Formula; Symmetry; Functional; Result
tetragonal MgTiZn₆; P4/mmm; r2SCAN; "unit cell volume 121.0 Å³; number of formula units Z 1"
NaSr2Ta5O10; P21/m; r2SCAN; conventional cell volume (36 atoms) 463.3 Å³
hexagonal-diamond Ge; -; r2SCAN; volume of the conventional unit cell (4 atoms) 91.26 Å³
tetragonal CuZn₂AlTe₄; I-42m; r2SCAN+rVV10; "unit cell volume (16 atoms) 441.0 Å³; volume per atom 27.56 Å³"
orthorhombic Tb₂ReB₆; Pbam; r2SCAN; "cell volume V (Z = 4) 393.1 Å³; volume per atom 10.92 Å³"
AgAl; R-3m; optB88-vdW; conventional cell volume (hexagonal axes, Z = 3) 103.9 Å³
MoPt2Se6; P-3m1; rev-vdW-DF2; "volume of the unit cell 189.4 Å³; number of atoms in the cell 9"
trigonal Ga₄PAs₃; P3m1; GFN1-xTB (tight binding); "conventional cell volume 188.9 Å³; number of formula units Z 1; volume per atom 23.61 Å³"
orthorhombic TlBi₄O₄Cl₇; C222₁; r2SCAN; volume of the conventional unit cell (64 atoms) 1389 Å³
Cd4STe3; Pmm2; r2SCAN; "cell volume V 260.3 Å³; number of formula units Z 1; volume per atom 32.53 Å³"
rhombohedral Li₆CSe; R-3m; SevenNet-l3i5 (machine-learned potential); "volume of the unit cell (hexagonal axes) 282.6 Å³; number of formula units Z 3"
tetragonal Ba₂MoCuN; P4/mmm; MACE-MPA-0 (machine-learned potential); "unit-cell volume 133.4 Å³; number of formula units Z 1; volume per atom 26.69 Å³"